DFT results

Compound & Space group & Theory & Remark & Total magnetic moment [μB/formula unit] \\
\hline
orthorhombic CuSiO3 & Pmma, orthorhombic & LDA & not the ground state; doubtful: the run may have ended in a false, metastable or unconverged electronic or spin state & 0.00 \\
tetragonal FeCoRu2Ga4 & I4mm, tetragonal & r2SCAN+rVV10 & doubtful; another spin order may be lower & 1.90 \\
triclinic Sr18Co12O35 & P1, triclinic & r2SCAN+U & the magnetic order is undecided & 0.00 \\
layered perovskite K2MgF4 & - & r²SCAN & - & 0.00 \\
Bi8TaSb7O32 & P-1 & r²SCAN & - & 0.00 \\
tetragonal SrY2O2 & I4/mmm, tetragonal & GGA-PBEsol & - & 0.00 \\
Ru2FePb & Fm-3m & GGA-PBE & another spin order may be lower & 4.21 \\
orthorhombic GaAlS3 & Cmc21, orthorhombic & r2SCAN+rVV10 & - & 0.00 \\
hexagonal TiBeP & P-62m, hexagonal & r²SCAN & the magnetic order is undecided & 0.25 \\
In3AsS6 & P21/m & r2SCAN+rVV10 & - & 0.00 \\
marcasite-type MnSb2 & - & GGA-PBEsol & - & 0.00 \\
Cs2AgV3F12 & R-3m & r²SCAN & another spin order may be lower & 5.99 \\
RbLiSc2O4 & P63/mmc & HSE & - & 0.00 \\
tetragonal Tc2FeAl & P4/mmm, tetragonal & r²SCAN & - & 0.00 \\
α′-NaV2O5 & - & GGA-PBE & other calculations of this phase find no net moment & 1.00 \\
Hf5Os4Pd & P4/mmm & GGA-PBE & - & 0.00 \\
Co4Be17Al3 & R3m & r²SCAN & the magnetic order is undecided & 0.00 \\
tetragonal YScIn2Sn4 & I4/mmm, tetragonal & r2SCAN+rVV10 & - & 0.00 \\
orthorhombic WTi2VSe8 & Cmm2, orthorhombic & WC & another spin order may be lower & 1.71 \\
L21 MnCu2Sb & - & GGA-PBEsol & another spin order may be lower & 3.81 \\
MoS3 & P1 & r2SCAN+rVV10 & - & 0.00 \\
MgAl2Si4C6 & P-3m1 & r²SCAN & - & 0.00 \\
trigonal CrTiTaO6 & P-31c, trigonal & r2SCAN+U & - & 0.00 \\
rhombohedral Mg4HgS5 & R3m, rhombohedral & HSE & - & 0.00 \\